Computed values

When rhombohedral In4Ga3P5As2 (space group R3m) is calculated with GFN1-xTB (tight binding), the volume of the conventional unit cell (hexagonal axes) is 1032 Å³, the number of formula units Z is 3 and the volume per atom is 24.58 Å³.

When monoclinic Pd6Pt intermetallic (space group C2/m) is calculated with r²SCAN, the volume of the conventional unit cell is 209.3 Å³ and the number of atoms in the cell is 14.

We ran PBE+D3 on In2B3As5 (space group Imm2) and found that its volume of the conventional unit cell is 378.1 Å³, its number of atoms in the cell is 20 and its volume per atom is 18.91 Å³.

We ran GGA-PBE on Heusler Ni2ScIn and found that its volume of the conventional unit cell (Z = 4) is 248.3 Å³ and its volume per atom is 15.52 Å³.

We ran AM05 on Ge3Si2 (space group Imma) and found that its volume of the conventional unit cell is 440.3 Å³ and its number of formula units Z is 4.

We ran MACE-MPA-0 (machine-learned potential) on Gd3TiO (space group P-4m2) and found that its volume of the conventional unit cell (Z = 1) is 112.8 Å³ and its volume per atom is 22.57 Å³.

When monoclinic magnesium vanadium bromide Mg2VBr6 (space group C2/m) is calculated with rev-vdW-DF2, the volume of the conventional unit cell (Z = 2) is 471.6 Å³ and the volume per atom is 26.20 Å³.

When simple cubic elemental silicon is calculated with PET-OMAD-S (machine-learned potential), the volume of the conventional unit cell is 15.81 Å³ and the number of atoms in the cell is 1.

When orthorhombic Ra3ScPo2S3 (space group Fmm2) is calculated with r2SCAN+rVV10, the volume of the conventional unit cell (72 atoms) is 2588 Å³.

When tetragonal Pt2NiPdAu2Ga2 (space group P4mm) is calculated with GGA-PBEsol, the volume of the conventional unit cell is 116.5 Å³ and the number of atoms in the cell is 8.

We ran optPBE-vdW on HfFe5S6 (space group P-31m) (remark: not the ground state) and found that its volume of the conventional unit cell is 170.8 Å³, its number of atoms in the cell is 12 and its volume per atom is 14.23 Å³.

When RbO2 (space group I4/mmm) is calculated with r2SCAN+rVV10, the volume of the conventional unit cell (Z = 2) is 115.9 Å³.

We ran mBEEF on orthorhombic Mg2HgZnTe2Se2 (space group Pmm2) and found that its volume of the conventional unit cell (8 atoms) is 234.9 Å³.

We ran HSE on monoclinic niobium diphosphide (space group C2/m) and found that its volume of the conventional unit cell (12 atoms) is 188.7 Å³.

We ran r²SCAN on tetragonal titanium bismuth antimonide Ti4BiSb (space group I4mm) and found that its volume of the conventional unit cell is 238.8 Å³ and its number of atoms in the cell is 12.

When Sm2V17C3 (space group R-3m) is calculated with GGA-PBE, the volume of the conventional unit cell (hexagonal axes, Z = 3) is 951.7 Å³.

We ran r²SCAN on NaAgBi (space group P63/mmc) and found that its volume of the conventional unit cell (Z = 2) is 145.6 Å³.

When rhombohedral lithium titanium molybdenum oxide Li2TiMoO6 (space group R3) is calculated with PET-OMAD-S+D3(BJ) (machine-learned potential), the volume of the conventional unit cell (hexagonal axes, Z = 3) is 290.4 Å³ and the volume per atom is 9.679 Å³.

We ran vdW-DF3-opt2 on tetragonal TiGeO4 (space group I41/a) and found that its volume of the conventional unit cell (Z = 4) is 229.5 Å³ and its volume per atom is 9.561 Å³.

We ran PET-OMAD-S (machine-learned potential) on NbRuMo2 (space group Imm2) and found that its volume of the conventional unit cell (8 atoms) is 123.0 Å³.

When CdAsP (space group I212121) is calculated with PET-MAD-S 1.6 (machine-learned potential), the volume of the conventional unit cell (Z = 4) is 288.8 Å³ and the volume per atom is 24.07 Å³.

We ran r²SCAN on epsilon-tantalum(III) nitride (space group P-62m) and found that its volume of the conventional unit cell (Z = 3) is 68.15 Å³.

We ran HSE on monoclinic lead cadmium tin telluride Pb2CdSnTe4 (space group P2/m) and found that its volume of the conventional unit cell is 257.1 Å³ and its number of atoms in the cell is 8.

We ran r²SCAN on tetragonal strontium zirconium niobium oxide Sr2ZrNbO6 (space group I4/m) and found that its volume of the conventional unit cell (20 atoms) is 270.2 Å³.

When trigonal In4P3As (space group P3m1) is calculated with PBEsol+D3, the volume of the conventional unit cell is 207.7 Å³ and the number of formula units Z is 1.

When rhombohedral BaZnAl2 intermetallic (space group R-3m) is calculated with r²SCAN, the volume of the conventional unit cell (hexagonal axes, 12 atoms) is 314.2 Å³.

We ran r²SCAN on cubic W3Pb intermetallic (space group Pm-3n) and found that its volume of the conventional unit cell is 138.6 Å³ and its number of atoms in the cell is 8.

We ran r²SCAN on hexagonal cesium vanadium bromide CsVBr3 (space group P63/mmc) (remark: not the ground state) and found that its volume of the conventional unit cell is 326.7 Å³ and its number of formula units Z is 2.

We ran N12 on tetragonal Zr2PtSiGe (space group I4/m) and found that its volume of the conventional unit cell is 675.8 Å³, its number of formula units Z is 8 and its volume per atom is 16.89 Å³.

When tetragonal Pd4Ag5 intermetallic (space group I4/mmm) is calculated with r²SCAN, the volume of the conventional unit cell (18 atoms) is 290.2 Å³.

When GaAlP2 (space group P-4m2) is calculated with PW91, the volume of the conventional unit cell is 84.19 Å³, the number of formula units Z is 1 and the volume per atom is 21.05 Å³.

When cubic Ti2MoAl intermetallic (space group Fm-3m) is calculated with r²SCAN, the volume of the conventional unit cell is 254.1 Å³, the number of atoms in the cell is 16 and the volume per atom is 15.88 Å³.